DFT results

Crystal & Symmetry & Functional & Result \\
\hline
Cu2Au8Al & C2/m & DFT-r2SCAN & lightness in the CIE L*a*b* color space 84; CIELAB a* (+ red, − green) 5; color parameter b* 16; CIELAB chroma C* 16 \\
Ti3CoZn2 intermetallic & P4/mmm & DFT-r2SCAN & cell volume per atom 14.8 Å3/atom \\